Q: What does Boltzmann equation in PET-MAD, on a structure that the potential relaxed and DFT didn't give for Sr2CaHgHf2ZrTiO12 [P1] (temperature: 300)?
A: The mean lattice thermal conductivity at 300 K by the Boltzmann equation in a learned potential is 1.83 W/(m K), the mean lattice thermal conductivity with one isotope of each element at 300 K by the Boltzmann equation in a learned potential is 1.84 W/(m K), the mean width of the phonons, as a share of their frequency, at 300 K by the Boltzmann equation in a learned potential is 3.58 %, the share of the lattice thermal conductivity that is tunnelling between modes at 300 K by the Boltzmann equation in a learned potential is 36.83 %, the share of the heat-carrying phonons' scattering that is by four-phonon collisions at 300 K by the Boltzmann equation in a learned potential is 7.7 % and the free path beyond which half of the heat is carried at 300 K by the Boltzmann equation in a learned potential is 4.3 nm.

Q: What does optB86b-vdW give for a neutral vacant Ag site (Va_Ag) in TaCo4Ag [F-43m, cubic] (relative to the pure elements, supercell of 24 atoms) (remark: doubtful: it includes the strain energy of another functional's geometry)?
A: The formation energy is 1.99 eV.

Task: estimate the r²SCAN+rVV10 result for Zn2Ti3Se2S6 [P4332, cubic].
Answer: formation energy -1.19 eV per atom

Q: What does r²SCAN+rVV10 give for KBa2NpS5 [Immm, orthorhombic]?
A: The electrons per atom (filled shells, K 3p) is 6.0, the band centre from the valence band top (filled shells, K 3p) is -13.92 eV, the electrons per atom (filled shells, Ba 5p) is 6.0, the band centre from the valence band top (filled shells, Ba 5p) is -12.60 eV, the electrons per atom (filled shells, Np 6d) is 2.7 and the electrons per atom (filled shells, Np 5f) is 3.9.